DFT results

| Crystal | Space group | Theory | Result |
|---|---|---|---|
| GdHg | Pm-3m | r²SCAN | unit-cell volume (2 atoms) 51.92 Å³ |
| HfSiO4 | I-4m2 | r²SCAN | unit-cell volume (12 atoms) 274.2 Å³ |
| ordered Mg0.6Zn0.4Se0.4Te0.6 | Imm2 | GGA-PBEsol | unit-cell volume 569.3 Å³; number of atoms in the cell 20; volume per atom 28.46 Å³ |
| Sr4Sn4AsP3 | Cm | r²SCAN | unit-cell volume 691.0 Å³; number of atoms in the cell 24 |
| Cu2NiWS5 | P3 | r²SCAN+rVV10 | unit-cell volume 1232 Å³; number of formula units Z 8; volume per atom 17.11 Å³ |
| ZrPdCuAl | F-43m | r²SCAN | unit-cell volume 253.0 Å³; number of formula units Z 4; volume per atom 15.81 Å³ |
| HfSiGe2O8 | Cmmm | r²SCAN | unit-cell volume 233.1 Å³; number of atoms in the cell 24 |
| PmTaBr8 | P2/c | r²SCAN+rVV10 | unit-cell volume 674.2 Å³; number of formula units Z 2 |
| HfCl2Br2 | P2/c | r²SCAN+D3(BJ) | unit-cell volume 302.7 Å³; number of atoms in the cell 10 |
| Na3HgF7 | Cm | r²SCAN | unit-cell volume 307.6 Å³; number of atoms in the cell 22 |
| InGaSe3 | P61 | r²SCANh | unit-cell volume 815.7 Å³; number of formula units Z 6 |
| Cu4SiP8 | I4_1/a | r²SCAN+rVV10 | unit-cell volume 837.7 Å³; number of atoms in the cell 52 |
| Fe5Pt4Ni | Pmmm | PET-OMat-S (machine-learned potential) | unit-cell volume 128.8 Å³; number of formula units Z 1; volume per atom 12.88 Å³ |
| SrEuNBr | P6_3mc | r²SCAN | unit-cell volume (8 atoms) 188.1 Å³ |
| Au3Cu5 | Cmmm | GGA-PBEsol | unit-cell volume (Z = 2) 216.9 Å³ |
| LaAuSn | F-43m | r²SCAN | unit-cell volume (Z = 4) 338.3 Å³ |
| InSb | P4/nmm | GGA-PBEsol | unit-cell volume 110.2 Å³; number of atoms in the cell 4; volume per atom 27.54 Å³ |
| MnScO3 | Cc | r²SCAN+U+rVV10 | unit-cell volume 217.2 Å³; number of formula units Z 4 |
| bcc Sb | - | LDA | unit-cell volume 52.84 Å³; number of atoms in the cell 2; volume per atom 26.42 Å³ |
| YTl2BiSeS3 | Pm | PET-OMAD-S (machine-learned potential) | unit-cell volume (8 atoms) 210.6 Å³; volume per atom 26.32 Å³ |
| Sc2HfIn | P4/mmm | PET-OMat-S (machine-learned potential) | unit-cell volume (Z = 1) 91.81 Å³ |
| Sb2FeGaO6 | R3 | MACE-MPA-0 (machine-learned potential) | unit-cell volume (hexagonal axes) 405.3 Å³; number of atoms in the cell 30 |
| VMoIrPt | Pmmm | r²SCAN | unit-cell volume (4 atoms) 57.48 Å³ |
| Sc2InN3 | C2/m | PET-OMat-S (machine-learned potential) | unit-cell volume (24 atoms) 288.9 Å³; volume per atom 12.04 Å³ |
| ordered Mg0.25Zn0.75O | P-43m | AM05 | unit-cell volume (8 atoms) 95.39 Å³; volume per atom 11.92 Å³ |
| ordered Ge0.875Si0.125 | P3m1 | PET-OMat-S (machine-learned potential) | unit-cell volume (8 atoms) 187.3 Å³ |
| Zr4H5 | P-42m | LDA | unit-cell volume (9 atoms) 101.8 Å³ |
| SrRhSn | P4/nmm | r²SCAN | unit-cell volume 155.1 Å³; number of formula units Z 2 |
| BiGa2AlN4 | I-4 | r²SCAN-L | unit-cell volume (16 atoms) 210.5 Å³ |
| Na2AlGaTe4 | Pc | PET-OMat-S (machine-learned potential) | unit-cell volume 562.0 Å³; number of formula units Z 2; volume per atom 35.12 Å³ |
| LiNbO3-type LiTaO3 | - | HSE | unit-cell volume (hexagonal axes, Z = 6) 315.0 Å³ |
| Ti4C2O | C2/m | r²SCAN | unit-cell volume 158.5 Å³; number of atoms in the cell 14; volume per atom 11.32 Å³ |